Simulation summary

r2SCAN meta-GGA run on MnFeNi14 (space group P4/mmm) finished: Mn 3d PDOS per atom integrated over occupied states = 5.7, E_F-referenced center of mass of the occupied Mn 3d partial DOS = -2.68 eV, Fe 3d PDOS per atom integrated over occupied states = 6.6, E_F-referenced center of mass of the occupied Fe 3d partial DOS = -3.60 eV, Ni 3d PDOS per atom integrated over occupied states = 8.8, E_F-referenced center of mass of the occupied Ni 3d partial DOS = -2.35 eV
r2SCAN meta-GGA run on SrIr2GeAs (space group No. 107) finished: As 4s PDOS per atom integrated over occupied states = 1.7, E_F-referenced center of mass of the occupied As 4s partial DOS = -12.31 eV, As 4p PDOS per atom integrated over occupied states = 3.7, E_F-referenced center of mass of the occupied As 4p partial DOS = -4.94 eV